{"compound": "Mo2Cu", "space_group": "I4/mmm", "method": "DFT-PBEsol", "cell volume [Å³]": 85.55, "number of formula units Z": 2, "volume per atom [Å³]": 14.26}
{"compound": "monoclinic Mg2AgInS4", "space_group": "Cm", "method": "DFT (r2SCAN)", "conventional cell volume [Å³]": 376.2, "number of formula units Z": 2}
{"compound": "monoclinic HfMo3N4", "space_group": "P2/m", "method": "MACE-MPA-0 (machine-learned potential)", "volume of the conventional unit cell (8 atoms) [Å³]": 84.69}
{"compound": "hexagonal Fe3N", "space_group": "P6_322", "method": "DFT-PBE", "volume of the unit cell (Z = 2) [Å³]": 81.77, "volume per atom [Å³]": 10.22}
{"compound": "monoclinic Ti2ZrN3", "space_group": "P2/m", "method": "DFT (r2SCAN)", "unit cell volume (12 atoms) [Å³]": 125.5, "volume per atom [Å³]": 10.46}
{"compound": "cubic Co2TiSi", "space_group": "Fm-3m", "method": "vdW-DF3-opt2", "unit cell volume (Z = 4) [Å³]": 186.6, "volume per atom [Å³]": 11.66}
{"compound": "tetragonal Ag3CuAl2", "space_group": "P4mm", "method": "DFT (r2SCAN)", "conventional cell volume [Å³]": 93.12, "number of formula units Z": 1, "volume per atom [Å³]": 15.52}
{"compound": "GaAs", "method": "DFT-PBEsol", "cell volume [Å³]": 181.7, "number of formula units Z": 4}
{"compound": "PbSnTe2", "space_group": "P4/mmm", "method": "DFT-PBEsol", "cell volume (Z = 1) [Å³]": 129.4, "volume per atom [Å³]": 32.34}
{"compound": "hexagonal U3Pt2AuGa3", "space_group": "P-62m", "method": "DFT (r2SCAN)", "conventional cell volume (9 atoms) [Å³]": 182.5}
{"compound": "rhombohedral KY(SO4)2", "space_group": "R32", "method": "hybrid DFT (HSE06)", "unit cell volume (hexagonal axes, Z = 3) [Å³]": 561.6}
{"compound": "orthorhombic InPtZn", "space_group": "Imma", "method": "DFT-PBEsol", "conventional cell volume [Å³]": 201.3, "number of atoms in the cell": 12, "volume per atom [Å³]": 16.78}
{"compound": "rhombohedral Ta3N2", "space_group": "R-3c", "method": "rSCAN", "conventional cell volume (hexagonal axes) [Å³]": 368.7, "number of atoms in the cell": 30}
{"compound": "tetragonal WCo3Si5", "space_group": "I-4m2", "method": "PET-OMat-S (machine-learned potential)", "unit cell volume [Å³]": 241.9, "number of atoms in the cell": 18}
{"compound": "tetragonal ordered AlSb0.5As0.5", "space_group": "P-4m2", "method": "DFT-PBEsol", "unit cell volume (4 atoms) [Å³]": 104.0}
{"compound": "tetragonal LaZn3Al", "space_group": "I4mm", "method": "rMS-RPBEl", "unit cell volume (Z = 2) [Å³]": 199.3}